Computed values

Al4Pt4Ca3 (I-43m, #217) / r2SCAN / elastic constant (C11) 124 GPa / elastic constant (C12) 70.3 GPa / elastic constant (C44) 16.9 GPa
GaZn2Ba (Amm2, #38) / r2SCAN / elastic constant (C44) 13.6 GPa / elastic constant (C55) 13.3 GPa / elastic constant (C66) 34.0 GPa
C12H24CdN10O10 (P-1, #2) / r²SCAN+rVV10 / elastic constant (C11) 23.1 GPa / elastic constant (C12) 16.9 GPa / elastic constant (C13) 13.3 GPa / elastic constant (C22) 28.6 GPa / elastic constant (C23) 19.4 GPa / elastic constant (C33) 71.6 GPa
GaAuNb (P2_1/m, #11) / r2SCAN / elastic constant (C46) 1.0 GPa
Sr3TaAs3O (Pnma) / r²SCAN+rVV10 / elastic constant (C44) 13.8 GPa / elastic constant (C55) 20.6 GPa / elastic constant (C66) 19.4 GPa
NbCu3TeSe3 (R3m, #160) / r2SCAN / elastic constant (C11) 66.9 GPa / elastic constant (C12) 18.9 GPa / elastic constant (C13) 25.1 GPa / elastic constant (C33) 69.2 GPa / elastic constant (C44) 28.7 GPa / elastic constant (C14) 3.4 GPa
Al2Rh4La3 (C2/m, #12) / r2SCAN / elastic constant (C44) 9.6 GPa / elastic constant (C55) 28.7 GPa / elastic constant (C66) 14.3 GPa / elastic constant (C15) -2.7 GPa / elastic constant (C25) -5.3 GPa / elastic constant (C35) 15.1 GPa
C26H10F2N4S2 (P-1) / r²SCAN+rVV10 / elastic constant (C44) 10.0 GPa / elastic constant (C55) 6.7 GPa / elastic constant (C66) 9.0 GPa / elastic constant (C14) -0.5 GPa / elastic constant (C15) 1.3 GPa / elastic constant (C16) -2.4 GPa
Ni2Sc3Y2 (C2/m, #12) / r2SCAN / elastic constant (C46) 0.8 GPa
AgIn4AlTe8 (P-42m) / r²SCAN+rVV10 and r²SCAN / elastic constant (C11) 43.5 GPa / elastic constant (C12) 25.4 GPa / elastic constant (C13) 22.9 GPa / elastic constant (C33) 39.4 GPa / elastic constant (C44) 18.9 GPa / elastic constant (C66) 22.5 GPa
ordered Mg0.5Zn0.5Se (Pna2_1, #33) / r²SCAN+rVV10 / elastic constant (C11) 88.0 GPa / elastic constant (C12) 47.9 GPa / elastic constant (C13) 37.9 GPa / elastic constant (C22) 87.7 GPa / elastic constant (C23) 39.5 GPa / elastic constant (C33) 99.2 GPa
Ti3Mn4P4 (Immm) / r2SCAN / elastic constant (C11) 251 GPa / elastic constant (C12) 85.5 GPa / elastic constant (C13) 85.8 GPa / elastic constant (C22) 238 GPa / elastic constant (C23) 38.2 GPa / elastic constant (C33) 247 GPa
NiLaTeO6 (C2, #5) / r²SCAN+U / elastic constant (C11) 238 GPa / elastic constant (C12) 109 GPa / elastic constant (C13) 95.9 GPa / elastic constant (C22) 255 GPa / elastic constant (C23) 93.9 GPa / elastic constant (C33) 191 GPa
Cu2Lu (Imma, #74) / r2SCAN / elastic constant (C44) 18.3 GPa / elastic constant (C55) 33.7 GPa / elastic constant (C66) 15.1 GPa
IrRuNiTa (Pmmm, #47) / r2SCAN / elastic constant (C11) 426 GPa / elastic constant (C12) 238 GPa / elastic constant (C13) 243 GPa / elastic constant (C22) 447 GPa / elastic constant (C23) 180 GPa / elastic constant (C33) 470 GPa
CuCoP2O8 (P2_1/m, #11) / r²SCAN+U / elastic constant (C46) 12.7 GPa